[r2SCANh] geikielite (MgTiO3) (R-3) (remark: the highest of several in any direction): LO phonon frequency at Γ = 834 cm-1
[r2SCAN+U] Co3O4 (Fd-3m) (remark: the highest of several; with HSE06's ε∞): LO phonon frequency at Γ = 729 cm-1
[HSE06+D3] ilmenite NiTiO₃ (R3̄, No. 148) (remark: D3 may have made this false; the highest of several in any direction): LO phonon frequency at Γ = 807 cm-1